crystal, space group, functional, remark, result
Sc2WOs3, P-3m1, r2SCAN, -, total magnetic moment per formula unit 0.00 μ_B
cesium sodium osmium oxide Cs3NaOs2O8, P-3m1, r2SCAN, -, total spin moment 0.00 μB/formula unit
InSnCrF6, P3, LDA, another spin order may be lower, total spin moment 3.00 μB per formula unit
molybdenum oxide MoO3, P212121, HSE06, -, net magnetic moment 0.00 μB per formula unit
indium uranium oxide In2UO6, Pbcn, r²SCAN+rVV10, -, magnetic moment 0.00 μB per formula unit
Cs2AgSbCl6, P4mm, r²SCAN+rVV10, -, net moment per formula unit 0.00 μB
LaMn2SbAs, Cmcm, rev-vdW-DF2, another spin order may be lower, net magnetic moment 3.82 μB/formula unit
rubidium copper selenide RbCuSe, P4/nmm, r²SCAN+rVV10, -, total magnetic moment per formula unit 0.00 μ_B